Formula & Space group & Theory & Result \\
\hline
Cd3ZnS4 & P3m1, No. 156 & Stillinger-Weber (force field) & conventional cell volume 187.4 Å³; number of formula units Z 1; volume per atom 23.43 Å³ \\
RbKPdBr2Cl2 & P2/m, No. 10 & DFT-PBEsol & conventional cell volume (Z = 1) 224.4 Å³ \\
La2Ti4O11 & P63, No. 173 & DFT-r2SCAN & conventional cell volume (Z = 2) 389.6 Å³; volume per atom 11.46 Å³ \\
GeSb7Te4 & P-3m1, No. 164 & r2SCAN+rVV10 & conventional cell volume (Z = 1) 353.3 Å³ \\
La2Pd2O5 & P42/m, No. 84 & PET-OMAD-S (machine-learned potential) & conventional cell volume 253.5 Å³; number of atoms in the cell 18; volume per atom 14.08 Å³ \\
Rb2TiTeO6 & R3 & r2SCANh & conventional cell volume (hexagonal axes, 30 atoms) 473.7 Å³ \\
NiSi3P4 & I-42m, No. 121 & DFT-r2SCAN & conventional cell volume (16 atoms) 277.1 Å³ \\
Ag5PO4 & P31m & r2SCAN+rVV10 & conventional cell volume 141.5 Å³; number of atoms in the cell 10 \\